Formula	Symmetry	System	Theory	Result
NaMoSbO5	P21/c	(110) surface, ending in O over O, O, Mo and MoSbO	r²SCAN	perpendicular relaxation of the outermost oxygen atoms away from the slab's central plane -0.14 Å
CsNaMoO4·2H2O	P212121	(101) surface, ending in O over Cs	r²SCAN	perpendicular relaxation of the outermost oxygen atoms away from the slab's central plane -0.06 Å
Sr2InAlS5	Cmc21	(010) surface, ending in InS over S	r²SCAN	perpendicular relaxation of the outermost sulfur atoms away from the slab's central plane 0.10 Å; perpendicular relaxation of the outermost indium atoms away from the slab's central plane -0.45 Å
CaMn2P2	I4/mmm	(101) surface, ending in P over Mn	r²SCAN	perpendicular relaxation of the outermost phosphorus atoms away from the slab's central plane 0.05 Å
TmFeO3	Pnma	(100) surface, ending in 2 O over Tm	r2SCAN+U	perpendicular relaxation of the outermost oxygen atoms away from the slab's central plane -0.24 Å
ZnSeO4·H2O	C2/c	(011) surface, ending in O (out of 3 O) over 2 O (out of 3 O) and SeH	r²SCAN	perpendicular relaxation of the outermost oxygen atoms away from the slab's central plane -0.13 Å
(001)-oriented orthorhombic SnCu₃F₈ surface	C222	outermost layer half a plane of CuF₂, subsurface Cu	r²SCAN	perpendicular relaxation of the outermost copper atoms away from the slab's central plane -0.03 Å; perpendicular relaxation of the outermost fluorine atoms away from the slab's central plane 0.17 Å
(110)-oriented C15 Al₂Ca surface	-	outermost layer half a plane of Al, subsurface CaAl	r²SCAN	perpendicular relaxation of the outermost aluminum atoms away from the slab's central plane -0.21 Å